strontium manganese antimonide (SrMn4Sb12) (#204) by DFT-r2SCAN (remark: metallic, and in good metals electrons carry most of the heat) => B/G ratio 1.49, longitudinal speed of sound 3.54 km/s, S-wave velocity VS 2.11 km/s, average sound speed v_avg 2.33 km/s, Debye temperature 234 K, amorphous limit of the lattice thermal conductivity 0.49 W m⁻¹ K⁻¹
LaRhAg2 (I4/mmm) by DFT-r2SCAN (remark: metallic, and in good metals electrons carry most of the heat) => B/G ratio 3.34, longitudinal speed of sound 3.76 km/s, S-wave velocity VS 1.74 km/s, average sound speed v_avg 1.96 km/s, Debye temperature 215 K, amorphous limit of the lattice thermal conductivity 0.55 W m⁻¹ K⁻¹
silver indium aluminum selenide (AgIn4AlSe8) (#111) by r2SCAN+rVV10 => B/G ratio 2.17, longitudinal speed of sound 3.22 km/s, S-wave velocity VS 1.72 km/s, average sound speed v_avg 1.92 km/s, Debye temperature 189 K, amorphous limit of the lattice thermal conductivity 0.41 W m⁻¹ K⁻¹
Ca3Cu2 (P4/mbm) by DFT-r2SCAN (remark: metallic, and in good metals electrons carry most of the heat) => B/G ratio 2.43, longitudinal speed of sound 4.09 km/s, S-wave velocity VS 2.11 km/s, average sound speed v_avg 2.36 km/s, Debye temperature 237 K, amorphous limit of the lattice thermal conductivity 0.52 W m⁻¹ K⁻¹